Computed values

NbSeTe (space group P63mc), sheet, 1 layer by DFT-LDA => density of states within about 0.2 eV of the Fermi energy 1.044 states/eV per atom
orthorhombic CaCl6Ra2 (space group Immm) by hybrid DFT (HSE06) => calculated E_gap 6.29 eV
orthorhombic Al2Ra3Si2 (space group Immm) by DFT (r2SCAN) => magnetic moment 0.00 Bohr magnetons per atom
Cu3Au-type Pt3Zn by DFT (r2SCAN) => density of states within about 0.2 eV of the Fermi energy 0.835 states/eV per atom, average electron speed at the Fermi level 4.629 10⁵ m/s
tetragonal beryllium hydride (space group P4_2/mnm) by DFT-LDA => lowest ω_opt(Γ) (< 0 if imaginary) 249.1 cm^-1
monoclinic Al2BeP4Si (space group Pc) by DFT (r2SCAN) => volume 18.6 Å^3/atom
rhombohedral AgO2Y (space group R-3m) by DFT (r2SCAN) => magnetic moment 0.00 Bohr magnetons per atom
trigonal BNaO4Si (space group P-3) by r2SCAN+U => ρ_calc 2.96 g/cc, E_compound − E_competing phases 29 meV per atom